Ca5Zn2Bi in I4/mcm by r2SCAN → size of the Bi NMR quadrupolar coupling C<sub>Q</sub> 82.4 MHz, highest nuclear quadrupole resonance frequency of bismuth 13.7 MHz
HfMnGa2 in P4/mmm by r2SCAN → magnetic moment 0.00 μB per atom
monoclinic Na<sub>2</sub>TiSb<sub>2</sub>Se<sub>6</sub> in C2/m by HSE06 → theoretical band-gap energy 0.87 eV
monoclinic C<sub>19</sub>H<sub>17</sub>BrO<sub>2</sub> in P2<sub>1</sub> by r2SCAN+rVV10 → average C Bader charge 0.09 e, average H Bader charge 0.05 e, average O Bader charge -1.17 e, average Br Bader charge -0.08 e
trigonal Cr<sub>5</sub>S<sub>6</sub> by r2SCAN → Drude plasma energy ħΩ_p 1.76 eV, root-mean-square Fermi velocity 2.00 ×10⁵ m/s, product of resistivity and mean free path 34.9 ×10⁻¹⁶ Ω m², minimum plasma energy ħω_p 1.63 eV, largest intraband plasma frequency 2.00 eV, ρλ along the most favorable axis 29.3 ×10⁻¹⁶ Ω m²
cubic Ir(100)/hexagonal Si<sub>3</sub>N<sub>4</sub>(10-10) junction by r2SCAN+rVV10 (remark: this method failed a lab check: work of separation) → ideal work of separation 3.12 J/m²
orthorhombic Hf<sub>5</sub>TiCo<sub>4</sub>Li<sub>6</sub> in Amm2 by r2SCAN → theoretical band-gap energy 0.00 eV
tetragonal CrAu<sub>2</sub>Pd in P4/mmm by BEEF-vdW → DOS within ~0.4 eV of E<sub>F</sub> 0.710 states/eV per atom, electron spin polarization in an energy window around E<sub>F</sub> 71.71 %, largest on-site spin moment 3.731 μ_B
tetragonal Ti<sub>5</sub>VZn<sub>2</sub> in I4/mmm by r2SCAN → Ti 3d electron count per atom (filled states) 3.0, occupied Ti 3d band center relative to the Fermi level -1.34 eV, V 3d electron count per atom (filled states) 3.9, occupied V 3d band center relative to the Fermi level -1.42 eV, Zn 3d electron count per atom (filled states) 9.9, occupied Zn 3d band center relative to the Fermi level -7.28 eV
tetragonal LaTh<sub>2</sub>NbO<sub>8</sub> in I-42m, (111)-oriented surface by r2SCAN → surface formation energy 1.13 J/m²
orthorhombic AlGaN<sub>2</sub>(100) [wurtzite (11-20)]/monoclinic ScAl<sub>3</sub>N<sub>4</sub>(010) [wurtzite (11-20)] junction by r2SCAN+rVV10 → ideal work of separation 4.70 J/m², smallest cross-interface atomic separation 1.87 Å, interface dipole Δ 0.960 eV
tetragonal ZnGeAs<sub>2</sub> in P-4m2, conduction-band electrons by r2SCAN+SOC (remark: The undoped crystal's own electrons and holes change the coefficient by 10 μV/K or more up to 10¹⁹ per cm³ at 300 K, up to 10²⁰ at 600 K and up to 10²⁰ at 900 K, and the second set's often at heavier doping and lower temperature too. Those values hang on the overlap, and on giving electrons and holes the same relaxation time. r2SCAN can close a real gap) → Seebeck coefficient at 900 K and a carrier concentration of 1e+18 cm⁻³ -13 uV/K, Seebeck coefficient at 900 K and a carrier concentration of 1e+19 cm⁻³ -19 uV/K, Seebeck coefficient at 900 K and a carrier concentration of 1e+20 cm⁻³ -67 uV/K
YZr2Co3 in P4/mmm by r2SCAN → G-modulus 65.4 GPa, modulus of elasticity 165 GPa, Poisson ratio (ν) 0.26, ρ 7.12 g/cc, modulus of hydrostatic compression 114 GPa, universal elastic anisotropy index 0.10
VTi2SiC4 in P3m1 by PBEsol → min. optical phonon freq. at Γ (imag. as negative) 88.71 cm-1
tetragonal FeCo<sub>4</sub> in I4/m by r2SCAN → g(E<sub>F</sub>) 0.73 per eV per atom
tetragonal Fr<sub>2</sub>V<sub>3</sub>O<sub>8</sub> in P4bm by r2SCAN+U shifted to the HSE06 gap → refractive index in the long-wavelength limit 1.88, electronic dielectric constant 3.54, refractive index at 589 nm 1.94, optical birefringence (λ → ∞) 0.036, Δn at 589 nm 0.006, ν<sub>d</sub> 17
AcGe2 in I41/amd by r2SCAN → magnetic moment 0.00 μB per atom
orthorhombic Zr<sub>6</sub>NiZn<sub>5</sub> in Immm by r2SCAN → electric field gradient V<sub>zz</sub> at Ni 0.98 ×10²¹ V/m², η<sub>Q</sub>(Ni) 0.52, size of the Ni NMR quadrupolar coupling C<sub>Q</sub> 3.82 MHz, highest nuclear quadrupole resonance frequency of nickel 2.00 MHz
hexagonal Sc<sub>6</sub>CoSn<sub>2</sub> in P-62m by r2SCAN → absorption cross section per unit volume of a small sphere in water from 400 to 700 nm 16 μm²/μm³, absorption cross section per unit volume of a small sphere in water from 700 to 1350 nm 6.6 μm²/μm³
tetragonal NdTeF in P4/nmm, T/K = 300 by r2SCAN → phonon thermal conductivity in the a direction inside one 100 nm grain 2.5 W/mK, b-axis lattice thermal conductivity of a single 100 nm grain 2.5 W/mK, κ<sub>L</sub> ∥ c (within one 100 nm grain) 1.4 W/mK
tetragonal ZrNi<sub>4</sub>As<sub>2</sub> in P4<sub>2</sub>/mnm, double counting: fixed, bands: r2scan, kelvin: 600 by r2SCAN+DMFT at 600 K with a fixed double counting, paramagnetic → theoretical paramagnetic-phase band gap from dynamical mean-field theory 0.0 eV, correlation-induced mass enhancement calculated with DMFT 1.35, coefficient of the T-linear electronic heat capacity per formula unit in DMFT 20.3 mJ/(mol K²), largest persistent on-site moment along one axis in the paramagnetic DMFT solution 0.09 μ_B, maximum instantaneous local moment along a single axis (DMFT) 0.97 μ_B
hexagonal Ac<sub>3</sub>NpO<sub>6</sub>Cl<sub>3</sub> in P6<sub>3</sub>/m by HSE06 → theoretical minimum direct energy gap 3.31 eV
BaZn2In2 in I4/mmm by r2SCAN → In 5p electron count per atom (filled states) 2.8, occupied In 5p band center relative to the Fermi level -2.43 eV
ZrTe3 in P21/m, neutral Zr vacancy, Zr-rich by r2SCAN+rVV10 → formation enthalpy 4.95 eV
rhombohedral Hg<sub>2</sub>Zn<sub>3</sub>S<sub>2</sub>Te<sub>3</sub> in R3m, [1-100] axis strained uniaxially by +1.5% by N12 → volume per atom 27.3 Å^3/atom
Pb<sub>0.5</sub>Ca<sub>0.5</sub>HfO<sub>3</sub>/SrHf<sub>0.25</sub>Zr<sub>0.75</sub>O<sub>3</sub>, pseudomorphic on Ba<sub>0.5</sub>Sr<sub>0.5</sub>Hf<sub>0.25</sub>Sn<sub>0.75</sub>O<sub>3</sub>(001) by a dielectric-dependent hybrid+SOC (remark: this method failed a lab check: barrier for electrons) → E<sub>c</sub>(SrHf0.25Zr0.75O3) - E<sub>c</sub>(Pb0.5Ca0.5HfO3) 0.246 eV
cubic GaCu<sub>3</sub> in Pm-3m by HSE06 → volume per atom 12.6 Å^3/atom
monoclinic BiVO<sub>3</sub>F in P2<sub>1</sub>/c by r2SCAN+U → avg. Bader vol. (Bi) 19.2 Å³, avg. Bader vol. (V) 7.2 Å³, avg. Bader vol. (O) 14.6 Å³, avg. Bader vol. (F) 12.7 Å³
trigonal ordered Hf<sub>0.5</sub>Ti<sub>1.5</sub>C in P-3m1 by r2SCAN → g(E<sub>F</sub>) 0.65 per eV per atom
orthorhombic Nd<sub>2</sub>Te<sub>5</sub> in Cmcm by r2SCAN+rVV10 (remark: 4f levels left out) → energy of exfoliation 22.5 meV/Å^2, energy of exfoliation 31 meV/atom, monolayer density of states at the Fermi level 0.17 per eV per atom, monolayer WF 5.04 eV, monolayer thickness between outermost atomic centers 18.57 Å
luzonite-type In<sub>0.75</sub>Ga<sub>0.25</sub>As in P-43m, hole transport by HSE06+SOC → maximum S²σ/τ at room temperature 7.3 ×10¹⁰ W/(m K² s), maximum S²σ/τ at 600 K 27 ×10¹⁰ W/(m K² s), maximum S²σ/τ at 900 K 56 ×10¹⁰ W/(m K² s)
hexagonal Mg<sub>3</sub>VH<sub>7</sub> in P6<sub>3</sub>/mmc by r2SCAN → first-neighbor distance r(V–H) 1.76 Å, first-neighbor distance r(Mg–H) 1.91 Å